Simulation summary

When LaCo2C2 (P4/mbm) is calculated with r2SCAN, the unit cell volume is 149.4 Å³, the number of formula units Z is 2 and the volume per atom is 14.94 Å³.
We ran PET-MAD-S 1.6+D3(BJ) (machine-learned potential) on AgCuBr<sub>2</sub> (P-4m2) and found that its volume of the conventional unit cell is 96.85 Å³, its number of formula units Z is 1 and its volume per atom is 24.21 Å³.
When Y<sub>6</sub>Ru<sub>4</sub>AgAu (I4/mmm) is calculated with PET-OMAD-S (machine-learned potential), the volume of the unit cell (Z = 2) is 483.9 Å³.
When FeGa<sub>2</sub>Al (P4<sub>2</sub>nm) is calculated with r2SCAN, the unit cell volume (Z = 4) is 247.0 Å³.
When BaLuCuTe<sub>3</sub> (Cmcm) is calculated with r2SCAN+rVV10, the volume of the unit cell is 721.2 Å³ and the number of atoms in the cell is 24.
When Hf<sub>3</sub>Cd<sub>4</sub>B<sub>4</sub> (R-3m) is calculated with r2SCAN, the cell volume (hexagonal axes, Z = 3) is 496.3 Å³.
We ran MACE-MPA-0 (machine-learned potential) on AuPdPtSn (F-43m) and found that its unit cell volume (Z = 4) is 281.1 Å³ and its volume per atom is 17.57 Å³.
We ran SevenNet-0 (machine-learned potential) on Zr<sub>3</sub>GeO (Cmcm) and found that its conventional cell volume is 337.2 Å³ and its number of formula units Z is 4.